DFT results

r2SCAN+rVV10 predicts that amorphous (HfO<sub>2</sub>)<sub>0.742</sub>(Nb<sub>2</sub>O<sub>5</sub>)<sub>0.145</sub>(Al<sub>2</sub>O<sub>3</sub>)<sub>0.113</sub> (remark: a learned potential made the glass) has a harmonic specific heat at 100 K of 0.133 J g⁻¹ K⁻¹, a harmonic specific heat at 150 K of 0.204 J g⁻¹ K⁻¹, a harmonic specific heat at 200 K of 0.261 J g⁻¹ K⁻¹, a harmonic specific heat at 250 K of 0.305 J g⁻¹ K⁻¹, a harmonic specific heat at 300 K of 0.338 J g⁻¹ K⁻¹ and a harmonic specific heat at 400 K of 0.381 J g⁻¹ K⁻¹.

r2SCAN+rVV10 gives amorphous Si<sub>72</sub>H<sub>22</sub>N<sub>6</sub> (1.981 g/cm3) (remark: a learned potential made the glass) a harmonic specific heat at 500 K of 0.969 J g⁻¹ K⁻¹ and a harmonic specific heat at 600 K of 1.01 J g⁻¹ K⁻¹.